hexagonal CoFe3In3SnO12 in No. 186
functional: r²SCAN+U
energy gain ΔE of the spin-spiral (SS) state vs. the lowest collinear state: 16.6 meV per magnetic atom
twist rate of the spin spiral: 360 ° per nm
modulation period of the spiral spin structure: 10 Å
departure from collinearity between the closest mutually rotated neighbouring moments in the spiral: 61 °